{"compound": "CrB2", "space_group": "R-3m", "method": "SevenNet-0 (machine-learned potential)", "cell volume (hexagonal axes, Z = 6) [Å³]": 143.8}
{"compound": "monoclinic Al5N3As2", "space_group": "C2, no. 5", "method": "r²SCAN+D3(BJ)-ATM+SOC", "cell volume [Å³]": 283.6, "number of atoms in the cell": 20}
{"compound": "monoclinic Fr2KMnO4", "space_group": "P21/m, no. 11", "method": "r²SCAN+U", "cell volume [Å³]": 354.7, "number of atoms in the cell": 16}
{"compound": "tetragonal MnFeCo6", "space_group": "P4/mmm, no. 123", "method": "MEAM (force field)", "cell volume [Å³]": 89.94, "number of atoms in the cell": 8}
{"compound": "3R-CuCrO2", "method": "optB86b-vdW", "cell volume (hexagonal axes) [Å³]": 129.1, "number of formula units Z": 3, "volume per atom [Å³]": 10.76}
{"compound": "orthorhombic Hg3MoN4", "space_group": "Pmn21, no. 31", "method": "r²SCAN+rVV10", "cell volume (16 atoms) [Å³]": 250.9}
{"compound": "tetragonal Cd2PtZn", "space_group": "P4/mmm, no. 123", "method": "DFT (PBEsol)", "cell volume [Å³]": 68.86, "number of atoms in the cell": 4}
{"compound": "monoclinic La2Pd4PtAu3Ag2", "space_group": "Pm, no. 6", "method": "DFT (PBEsol)", "cell volume (12 atoms) [Å³]": 223.0}
{"compound": "monoclinic Ca3Tl4Al2", "space_group": "C2/m, no. 12", "method": "DFT (PBEsol)", "cell volume [Å³]": 459.7, "number of atoms in the cell": 18}
{"compound": "Rb3KPd2Te2O10", "space_group": "Pmmn", "method": "r2SCAN meta-GGA", "cell volume [Å³]": 552.6, "number of formula units Z": 2}
{"compound": "monoclinic KCoSnO4", "space_group": "P2/m, no. 10", "method": "r²SCAN+U", "cell volume (Z = 1) [Å³]": 98.70}
{"compound": "EuCdGeS4", "space_group": "Ama2", "method": "r²SCAN+D3", "cell volume (Z = 4) [Å³]": 656.9}
{"compound": "hexagonal WMoTe4", "space_group": "P-6m2, no. 187", "method": "rev-vdW-DF2", "cell volume [Å³]": 154.0, "number of formula units Z": 1}
{"compound": "rhombohedral NiPdF6", "space_group": "R-3, no. 148", "method": "r2SCAN meta-GGA", "cell volume (hexagonal axes) [Å³]": 279.1, "number of formula units Z": 3, "volume per atom [Å³]": 11.63}
{"compound": "tetragonal WO3", "space_group": "P4/nmm, no. 129", "method": "r2SCAN meta-GGA", "cell volume (Z = 2) [Å³]": 112.1, "volume per atom [Å³]": 14.01}
{"compound": "hexagonal BaMo3Se3", "space_group": "P63/m, no. 176", "method": "PET-OMAD-S (machine-learned potential)", "cell volume [Å³]": 306.1, "number of formula units Z": 2}
{"compound": "trigonal SrEuAu2Sb2", "space_group": "P-3m1, no. 164", "method": "r²SCAN+rVV10", "cell volume [Å³]": 162.0, "number of atoms in the cell": 6}
{"compound": "Sc3Bi2Te", "space_group": "P-3m1", "method": "HSE12", "cell volume [Å³]": 157.4, "number of atoms in the cell": 6}
{"compound": "hexagonal Zr4InAl", "space_group": "P-6m2, no. 187", "method": "MACE-MPA-0 (machine-learned potential)", "cell volume [Å³]": 128.5, "number of formula units Z": 1}
{"compound": "tetragonal ZnAl2Se4", "space_group": "I-42m, no. 121", "method": "r2SCAN meta-GGA", "cell volume [Å³]": 335.6, "number of atoms in the cell": 14}
{"compound": "RbNaSe", "space_group": "P4/nmm", "method": "SCAN", "cell volume [Å³]": 184.3, "number of formula units Z": 2}
{"compound": "hexagonal YAgPb", "space_group": "P-62m, no. 189", "method": "r2SCAN meta-GGA", "cell volume [Å³]": 221.5, "number of formula units Z": 3}
{"compound": "monoclinic In4Al2P2Sb3As", "space_group": "Pm, no. 6", "method": "PET-OMAD-S (machine-learned potential)", "cell volume [Å³]": 338.9, "number of atoms in the cell": 12}
{"compound": "rhombohedral MgLa2ZrO6", "space_group": "R-3, no. 148", "method": "MACE-MPA-0 (machine-learned potential)", "cell volume (hexagonal axes) [Å³]": 406.2, "number of formula units Z": 3}